DFT results

Task: estimate the PBEsol+DMFT result for Ta2VSi2C5 in P3m1, #156.
Answer: γ_el 11.48 mJ/(mol K²)

Q: What does PBEsol+DMFT give for BaSrNiSbO6 in F-43m, #216?
A: The γ_el is 10.55 mJ/(mol K²).

Q: What does PBEsol+DMFT give for FeSi in Pm-3m (+1% biaxial strain in the (001) plane)?
A: The γ_el is 1.730 mJ/(mol K²).
Experimentally, FeSi (cubic, P213) has a Sommerfeld coefficient of 5.1 mJ/(mol K²) (linear term below 0.1 K, from defect-induced carriers).

Q: What does PBEsol+DMFT give for MnIr3 in Pm-3m, #221?
A: The γ_el is 24.692 mJ/(mol K²).